Simulation summary

MgZrN2 in I41/amd
functional: rev-vdW-DF2
conventional cell volume: 183.0 Å³
number of formula units Z: 4

AlSiCN in P3m1
functional: DFT (r2SCAN)
conventional cell volume (4 atoms): 41.49 Å³